DFT results

r²SCAN gives Cu2S4Sc [P-3m1, trigonal] a volume of the unit cell (7 atoms) of 130.5 Å³.
optPBE-vdW gives NbNiTa [P4/nmm, tetragonal] a volume of the unit cell of 94.93 Å³ and a number of atoms in the cell of 6.
r²SCAN gives Ir12Lu11Sr [P4/mmm, tetragonal] a conventional cell volume (24 atoms) of 453.1 Å³.
r²SCAN gives In6NSb2PAs2 [Cm] a conventional cell volume of 658.5 Å³ and a number of atoms in the cell of 24.
r²SCAN gives Au3La3Sb4 [I-43d, cubic] a conventional cell volume (Z = 4) of 1065 Å³.
PBEsol gives Ag2LiTi [Fm-3m, cubic] a conventional cell volume of 253.2 Å³ and a number of formula units Z of 4.
PET-MAD-S 1.6 (machine-learned potential) gives zinc tin arsenide [P3m1, trigonal] a volume of the conventional unit cell (4 atoms) of 101.8 Å³ and a volume per atom of 25.46 Å³.
LDA gives CdPbSeTe [P3m1, trigonal] a volume of the conventional unit cell (8 atoms) of 248.5 Å³ and a volume per atom of 31.06 Å³.
PBEsol gives NaLiBi2Hf4O12 [Pm] a unit cell volume of 255.0 Å³ and a number of formula units Z of 1.
r²SCAN gives Al4HfO10Ti [Amm2, orthorhombic] a volume of the unit cell of 338.9 Å³, a number of formula units Z of 2 and a volume per atom of 10.59 Å³.
r²SCAN+D4 predicts that NbAsBr [C2/m] has a conventional cell volume of 296.2 Å³ and a number of atoms in the cell of 12.
r²SCAN predicts that Al3Ge2Mg3Pd [P-62m, hexagonal] has a conventional cell volume (9 atoms) of 157.7 Å³ and a volume per atom of 17.52 Å³.